Calculated properties

Compound & Symmetry & System & Functional & Remark & Result \\
\hline
alpha-PbO2-type GeO2 & Pbcn & +1.8% shear strain between [001] and [010] & r2SCAN & - & lowest optical phonon at the zone centre (negative if imaginary) 195.6 cm⁻¹ \\
V2Fe & I4/mmm & - & r2SCAN & The state that began with all its spins parallel has reversed spins on V, and lies 12 meV per spin above this order in r2SCAN, which is far less than spins in those directions do in the model. So its spins don't follow the model, and none of these values can be relied on & Neel temperature 1200 K; mean field temperature 1680 K; Curie Weiss temperature -3530 K; magnon bandwidth 646 meV; fastest magnon speed 160 km/s \\
CuSn4 & P4/mmm & - & r2SCAN & - & volume 25 Å³/atom \\
HfFeCo2B (hafnium iron cobalt boride) & P4/mmm & - & r2SCAN & - & site moments (Hf) -0.19 μB; site moments (Fe) 1.09 μB; site moments (Co) 0.43 μB; site moments (B) -0.06 μB \\
AuSnPSe3 & P-1 & - & r²SCAN+rVV10 & - & elastic constant (C11) 61.6 GPa; elastic constant (C12) 4.3 GPa; elastic constant (C13) 10.1 GPa; elastic constant (C22) 44.8 GPa; elastic constant (C23) 9.0 GPa; elastic constant (C33) 34.8 GPa \\
Na8CmSi6O18 & R-3m & - & r2SCAN & - & volume 13 Å³/atom \\
Ag3InF7 & Cm & - & GW (G0W0 from HSE06) & - & distance between the two spins' valence tops 0.72 eV; distance between the two spins' conduction bottoms 1.83 eV; quasiparticle weight at valence top 0.62; quasiparticle weight at conduction bottom 0.63 \\
AgCuAl2S4 (silver copper aluminum sulfide) & I-4 & (101)-oriented surface & r²SCAN+rVV10 & - & surface energy 0.7 J/m2 \\
W3Mn20C6 (tungsten manganese carbide) & R-3m & - & r2SCAN & - & bulk modulus 143 GPa \\
CaBi2RuO6 (calcium bismuth ruthenium oxide) & C2 & - & r²SCAN and HSE06 & - & largest longitudinal e 7.89 C/m²; size of hydrostatic d 109 pC/N; largest thickness coupling k2 57.0 %; largest clamped film e31f 8.55 C/m²; largest harvesting figure 90.2 GPa \\
LaInSn2Br8 (lanthanum indium tin bromide) & P2/m & - & r²SCAN+rVV10 & - & hole mass (along b) 0.52 m_e; hole mass (at 3° from [101]) 0.77 m_e; hole mass (at 6° from [10−1]) 3.1 m_e \\
AuGeAs & C2 & electrons & HSE06 + SOC & - & highest power factor over relaxation time (with a coefficient of at least 100 microvolt per K, 300 K) 13 ×10¹⁰ W/(m K² s) \\
Hf2CoNi6 intermetallic & C2/m & (001)-oriented surface, film thickness 11.9 Å & r²SCAN+rVV10 & doubtful: it includes the strain energy of another functional's geometry & surface energy 2.7 J/m2 \\
Sr6YFe(BO3)6 & R-3 & calculated at 600 K & r²SCAN+U & - & lattice thermal conductivity within one 100 nm grain (a) 1.1 W/(m K); lattice thermal conductivity within one 100 nm grain (b) 1.1 W/(m K); lattice thermal conductivity within one 100 nm grain (c) 1.3 W/(m K) \\
Cu2ZnSnTe2Se2 & Fmm2 & - & r²SCAN + SOC & The undoped crystal's own electrons and holes change the coefficient by 10 μV/K or more up to 10²⁰ per cm³ at 300 K, up to 10²⁰ at 600 K and up to 10²¹ at 900 K, and the second set's often at heavier doping and lower temperature too. Those values hang on the overlap, and on giving electrons and holes the same relaxation time. r2SCAN can close a real gap. HSE06 gives these bands a gap of 0.19 eV & undoped Seebeck coefficient (300 K) 16 μV/K; undoped Seebeck coefficient (600 K) 12 μV/K; undoped Seebeck coefficient (900 K) 8 μV/K \\
BaLaS2F & P4/nmm & - & r²SCAN+rVV10 shifted to the HSE06 gap & - & computed onset above band gap 1.77 eV; onset of direct absorption at 10 per μm 3.53 eV; direct absorption at 589 nm 0.47 per μm; efficiency of an ideal solar cell 0.5 μm thick by direct absorption 10.4 % \\